Simulation summary

HfSc2Mn3Ge3 (Amm2, orthorhombic) by optB88-vdW => magnetic moment 0.8 μB/atom
ReSeTe (P3m1, trigonal), in the unit cell of CrSeTe by v2-sregTM => magnetic moment 0.4 μB/atom
Sr3SbBr3 (Pm-3m, cubic) by r²SCAN => magnetic moment 0.0 μB/atom
Cs2PuB2O7 (C2/c, monoclinic) by r2SCAN+U => magnetic moment 0.2 μB/atom
LiSiAsO5 (P-1, triclinic) by r²SCAN => magnetic moment 0.0 μB/atom
trirutile ZnTa2O6 by r²SCAN => magnetic moment 0.0 μB/atom
Tl3Pu3TiS8 (R-3m) by r2SCAN+rVV10 => magnetic moment 0.0 μB/atom
FeCo2Ni (I-4m2, tetragonal) by r²SCAN => magnetic moment 1.8 μB/atom
Cs2MoBr6 (Fm-3m, cubic) by LDA => magnetic moment 0.2 μB/atom
Na3MnO4 (I-42m, tetragonal) by PBEsol => magnetic moment 0.2 μB/atom
U2NpHfN4 (P2/m, monoclinic) by r²SCAN => magnetic moment 0.0 μB/atom
Sr12Al14O33 (P1, triclinic) by r²SCAN => magnetic moment 0.0 μB/atom
delta-MoN (P63mc) by PBE => magnetic moment 0.0 μB/atom
BaCrUO6 (C2, monoclinic) by r2SCAN+U => magnetic moment 0.2 μB/atom
SrEu(CN2)Cl2 (Cm, monoclinic) by r²SCAN => magnetic moment 1.0 μB/atom
BaIrF6 (R-3m, rhombohedral) by LDA+SOC => magnetic moment 0.1 μB/atom
CoAg3Au3In5 (P3m1, trigonal) by HSEsol (remark: doubtful: the run may have ended in a false, metastable or unconverged electronic or spin state) => magnetic moment 0.2 μB/atom
MnIn2SnBr6 (P2_1/c, monoclinic) by r2SCAN+U+rVV10 => magnetic moment 0.0 μB/atom
Ba7Sr4Ca (C2/m, monoclinic) by r²SCAN => magnetic moment 0.0 μB/atom
ordered Sr4Sb2Se0.5S0.5 (I-4, tetragonal) by r2SCAN+rVV10 => magnetic moment 0.0 μB/atom
RhPtInSb (Pmn2_1, orthorhombic) by r2SCAN+rVV10 => magnetic moment 0.0 μB/atom
brunogeierite (Fe2GeO4) by vdW-DF3-opt2 => magnetic moment 1.1 μB/atom
AgPuSe2 (P-42_1m, tetragonal) by r2SCAN+rVV10 => magnetic moment 1.2 μB/atom
CrNb2O6 (P4_2/mnm, tetragonal) by r2SCAN+U => magnetic moment 0.0 μB/atom
KPbVCl6 (P312) by r2SCAN+U+rVV10 => magnetic moment 0.2 μB/atom
hcp Co (P6_3/mmc, hexagonal), [1-100]–[0001] shear strain: +4.5% by r²SCAN (remark: doubtful: the cells may differ in a second way, such as a distortion that only some of them made, so their differences needn't come from the stated change) => magnetic moment 1.7 μB/atom; vs experiment: unstrained Co (P63/mmc): saturation moment per atom = 1.7 μB (0 K)
Na2CdSnS4 (I-4) by HSE06+D3 => magnetic moment 0.0 μB/atom
MnAl (P4/mmm, tetragonal), ++− spin pattern by MS-B86bl => magnetic moment 0.4 μB/atom
BaN (C2/m, monoclinic) by r2SCAN+rVV10 => magnetic moment 0.0 μB/atom
1T-VSe2 (P-3m1, trigonal) by r2SCAN+D4 => magnetic moment 0.4 μB/atom
CaFeRuGe2 (I-4m2) by r2SCAN+rVV10 => magnetic moment 0.5 μB/atom
K5(CN2)3 (Im-3m, cubic) by r²SCAN => magnetic moment 0.1 μB/atom